Q: What does r²SCAN+rVV10 with HSE06 band edges give for a vacancy on the Sb sublattice in GaSb (in the growth that favours it most) (remark: further charges may be stable)?
A: The formation energy with Fermi level in mid gap is 2.74 eV.

Task: estimate the r²SCAN with HSE06 band edges result for F replacing O in Li₄WO₅ (P1̄) (site 2i at 0.28 0.01 0.25, in the growth that favours it most) (remark: further charges may be stable).
Answer: formation energy with Fermi level in mid gap -0.65 eV

Q: What does r²SCAN+rVV10 with HSE06 band edges give for interstitial H in trigonal Te (P3121) (in the growth that favours it most) (remark: further charges may be stable)?
A: The formation energy with Fermi level in mid gap is 1.63 eV.

Task: estimate the r²SCAN with HSE06 band edges result for a Lu-on-Ca antisite defect in CaLu₂O₄ (Pnma) (in the growth that favours it most).
Answer: formation energy with Fermi level in mid gap -1.12 eV

Task: estimate the r²SCAN with HSE06 band edges result for Li on Ca's site in Ca2ZrTiSi2O10 (P-1) (in the growth that favours it most) (remark: further charges may be stable).
Answer: formation energy with Fermi level in mid gap 0.85 eV

Q: What does r²SCAN with HSE06 band edges give for a Cu-on-Ga antisite defect in CuGa₂AsS₂ (I4̄m2) (in the growth that favours it most) (remark: further charges may be stable)?
A: The formation energy with Fermi level in mid gap is 0.97 eV.

Task: estimate the r²SCAN with HSE06 band edges result for Cl replacing S in Ag₈GeS₆ (Pna2₁) (site 4a at 0.12 0.27 -0.01, in the growth that favours it most).
Answer: formation energy with Fermi level in mid gap 0.33 eV

Task: estimate the r²SCAN with HSE06 band edges result for interstitial O in BaTi5O11 (P21/c) (in the growth that favours it most) (remark: further charges may be stable).
Answer: formation energy with Fermi level in mid gap 2.29 eV

Task: estimate the r²SCAN with HSE06 band edges result for Si replacing Al in Al₂CS (I4̄2d) (in the growth that favours it most).
Answer: formation energy with Fermi level in mid gap 0.40 eV

Q: What does r²SCAN with HSE06 band edges give for a Cs self-interstitial in CsCdP₃O₉ (Pnma) (in the growth that favours it most) (remark: further charges may be stable)?
A: The formation energy with Fermi level in mid gap is 0.47 eV.

Q: What does r²SCAN with HSE06 band edges give for a vacancy on the S sublattice in AgPS (Pnma) (in the growth that favours it most)?
A: The formation energy with Fermi level in mid gap is 0.78 eV.

Q: What does r²SCAN with HSE06 band edges give for Mg replacing Sc in Sr₂BiScO₆ (P2₁/c) (in the growth that favours it most) (remark: further charges may be stable)?
A: The formation energy with Fermi level in mid gap is 0.45 eV.

Task: estimate the r²SCAN with HSE06 band edges result for a Li self-interstitial in Li₄SrP₂ (R3̄m) (in the growth that favours it most).
Answer: formation energy with Fermi level in mid gap 0.30 eV

Q: What does r²SCAN+rVV10 with HSE06 band edges give for Li replacing Zn in CdZn₃Se₄ (Amm2) (site 2a at 0 0 0.5, in the growth that favours it most)?
A: The formation energy with Fermi level in mid gap is -0.08 eV.

Q: What does r²SCAN+rVV10 with HSE06 band edges give for Ta in an interstitial position in hexagonal BN (in the growth that favours it most)?
A: The formation energy with Fermi level in mid gap is 6.68 eV.

Task: estimate the r²SCAN with HSE06 band edges result for a Si self-interstitial in β-NaFeO2-type MgSiN₂ (in the growth that favours it most).
Answer: formation energy with Fermi level in mid gap 7.31 eV

Task: estimate the r²SCAN with HSE06 band edges result for H in an interstitial position in Sr₆Al₇O₁₆F (I4̄2d) (in the growth that favours it most).
Answer: formation energy with Fermi level in mid gap 0.47 eV

Task: estimate the r²SCAN with HSE06 band edges result for La replacing Ca in aragonite CaCO₃ (in the growth that favours it most) (remark: further charges may be stable).
Answer: formation energy with Fermi level in mid gap 0.20 eV

Q: What does r²SCAN with HSE06 band edges give for Fe replacing vanadium in beta-AgVO₃ (Cm) (site 2a at 0.42 0 0.64, in equilibrium with the phases into which the crystal would decompose) (remark: further charges may be stable)?
A: The formation energy with Fermi level in mid gap is 1.59 eV.

Q: What does r²SCAN+rVV10 with HSE06 band edges give for K replacing Ba in Ba₅Se₄S (Immm) (site 2a at 0 0 0, in the growth that favours it most) (remark: further charges may be stable)?
A: The formation energy with Fermi level in mid gap is -0.14 eV.

Task: estimate the r²SCAN with HSE06 band edges result for Al replacing Mg in MgCd₂ZnO₄ (Imma) (in the growth that favours it most) (remark: further charges may be stable).
Answer: formation energy with Fermi level in mid gap -0.46 eV

Task: estimate the r²SCAN+rVV10 with HSE06 band edges result for a Cd-on-Mg antisite defect in Mg₃CdTe₄ (P4̄m2) (site 2f at 0.5 0.5 0.25, in the growth that favours it most).
Answer: formation energy with Fermi level in mid gap 0.02 eV

Task: estimate the r²SCAN+rVV10 with HSE06 band edges result for a vacancy on the F sublattice in C₂₂H₈F₈ (P1̄) (site 2i at 0.49 0.99 0.35, in the growth that favours it most).
Answer: formation energy with Fermi level in mid gap 1.71 eV

Q: What does r²SCAN+rVV10 with HSE06 band edges give for Sb replacing Se in La₁₀Se₁₉ (P4₂/n) (site 8g at 0.07 0.61 0.75, in the growth that favours it most)?
A: The formation energy with Fermi level in mid gap is 0.65 eV.